{"formula": "Ti4GeC2Bi", "sg": "P-6m2", "xc": "r²SCAN", "volume [Å³/atom]": 15}